DFT results

Q: What does DFT (PBEsol) give for LiMgAlF6 (#149) (temperature: 300)?
A: The lattice thermal conductivity along c at 300 K by the Boltzmann equation in PBEsol is 6.78 W/(m K).